DFT results

According to r²SCAN+rVV10, C10H10ClCrNO3 (P-1) has a density ρ of 1.69 g cm⁻³.
According to PBEsol+DMFT, hexagonal Ni3GaSi2 (P6/mmm) has a largest paramagnetic-state d-shell local moment at long times of 0.045 μB, a largest instantaneous d-shell magnetic moment of 0.973 μB and a quasiparticle mass enhancement factor m*/mb of 1.145.
At the r²SCAN and r²SCAN+rVV10 level, SrAu2SnS4 (I222) shows a static relative permittivity of 13.
According to hybrid DFT (HSE06), the N-Mg pair (N_P–Mg_In) in InP has a binding energy Eb (positive = bound) for p-type limit, EF = Ev of 0.39 eV, a binding energy Eb (positive = bound) for EF = Ev + Eg/2 of 0.39 eV, a binding energy Eb (positive = bound) for n-type limit, EF = Ec of 0.39 eV and a binding energy Eb (positive = bound) for neutral defects of 0.39 eV.
At the DFT (r2SCAN) level, SrAgSi3 (I4mm) shows a volume-normalised absorption cross-section of a small spherical particle in water over 400–700 nm of 11 μm²/μm³ and a volume-normalised absorption cross-section of a small spherical particle in water over 700–1350 nm of 5.2 μm²/μm³.
According to DFT (r2SCAN), cubic ZrRu3C (Pm-3m) has a square root of the per-axis mean-square displacement (MSD) of Zr at 298 K of 0.060 Å, a square root of the per-axis mean-square displacement (MSD) of Ru at 298 K of 0.055 Å and a square root of the per-axis mean-square displacement (MSD) of C at 298 K of 0.062 Å.
At the DFT (r2SCAN) level, tetragonal Sc2Al5Si (P4/mmm) (spin-orbit: if heavy) shows a ρ(300 K) for 8 nm × 8 nm wire (r2SCAN, SOC-corrected where applicable) of 29.5 micro-ohm cm and a density × phonon-limited electrical resistivity at room temperature of 41.1 μΩ cm g/cm³.
According to HSEsol, a free-standing 2D crystal of VOCl has a theoretical band gap Eg of 2.3 eV.
At the r²SCAN+U level, monoclinic FeCrV4O12 (C2) shows an energy above hull (E_hull) of 48 meV per atom and a density ρ of 3.55 g cm⁻³.
According to DFT (r2SCAN), orthorhombic RhIn5 (Pmma) has a single-crystal elastic constant C44 of 16.7 GPa, a single-crystal elastic constant C55 of 28.0 GPa and a single-crystal elastic constant C66 of 42.6 GPa.
At the r²SCAN with HSE06 band edges level, a N substitutional on P (N_P) in tetragonal SrGe2P2 (P4_2mc) (under the most favorable growth conditions for the defect) shows a formation energy (charge 0, Fermi level at VBM) of 1.80 eV.
According to TASK, face-centered cubic Rn (remark: doubtful) has a harmonic mean of the directional hole effective masses of 2.010 mₑ.
At the DFT (r2SCAN) level, tetragonal NdRu2Ge2 (I4/mmm) shows a ⟨ε2^inter⟩ (800–2500 nm) of 20.
According to r²SCAN + spin-orbit coupling, n-type conduction in half-Heusler LiInSn (remark: The undoped crystal's own electrons and holes change the coefficient by 10 μV/K or more up to 10²⁰ per cm³ at 300 K, up to 10²⁰ at 600 K and up to 10²⁰ at 900 K, and the second set's often at heavier doping and lower temperature too. Those values hang on the overlap, and on giving electrons and holes the same relaxation time. r2SCAN can close a real gap. HSE06 gives these bands no gap) has a S (900 K, doping 1e+18 cm⁻³) of -36 μV K⁻¹, a S (900 K, doping 1e+19 cm⁻³) of -39 μV K⁻¹, a S (900 K, doping 1e+20 cm⁻³) of -62 μV K⁻¹ and a S (900 K, doping 1e+21 cm⁻³) of -91 μV K⁻¹.
At the r²SCAN+rVV10 level, Pn-3m Cu2O(110) on F-43m InP(110) shows a minimum distance across the interface d_min of 2.21 Å.
At the r²SCAN+rVV10 level, a CuS2(100)/Ni2B(101) junction shows an interfacial work of separation of 1.96 J/m2, a minimum distance across the interface d_min of 1.98 Å and a Φ(film) − Φ(substrate) of 0.247 eV.
At the DFT (r2SCAN) level, cubic PdAgZn2 (Fm-3m) shows a partial DOS of Pd 4d states at EF per eV and Pd atom of 0.19, a partial DOS of Ag 4d states at EF per eV and Ag atom of 0.045 and a partial DOS of Zn 3d states at EF per eV and Zn atom of 0.006.
According to r²SCAN+rVV10 shifted to the HSE06 gap, monoclinic Ag2HgSiTeSe3 (Cm) has a refractive index n along [010] at λ = 589 nm of 3.08, an index of refraction at 589 nm for light polarized 49° from the c-axis of 3.23 and a RI at 589 nm (vibration direction 15° from a) of 3.49.
At the DFT (r2SCAN) level, tetragonal TaMn2Ni9 (P4/mmm) shows a volume-normalised absorption cross-section of a small spherical particle in water over 400–700 nm of 9.9 μm²/μm³ and a volume-normalised absorption cross-section of a small spherical particle in water over 700–1350 nm of 3.9 μm²/μm³.
At the optB88-vdW level, VZr2S3Se3 (P3m1) shows a net magnetic moment μ of 0.1 μ_B/atom.
According to hybrid DFT (HSE06), a Cl substitutional on S (Cl_S) (site 1 of 3) in orthorhombic Pb5SnS3Se3 (Pmm2) (1 out of 12) (remark: doubtful) has a substitution energy of -0.1 eV.
At the r²SCAN+rVV10 level, C16H12 (P21/c) shows a theoretical band gap Eg of 2.8 eV.
According to DFT (r2SCAN), cubic Cs3IrH6 (Fm-3m) has a formation energy per atom of -0.4 eV atom⁻¹.
At the r²SCAN+rVV10 level, AgMnTe2 (P21/m) shows a main component Vzz of the EFG tensor at Ag of -4.77 ×10²¹ V/m², an asymmetry parameter of the electric field gradient at Ag of 0.28, a main component Vzz of the EFG tensor at Mn of -0.57 ×10²¹ V/m², an asymmetry parameter of the electric field gradient at Mn of 0.85, a magnitude of the Mn quadrupole coupling constant of 4.54 MHz and a maximum manganese nuclear quadrupole resonance (NQR) frequency of 1.23 MHz.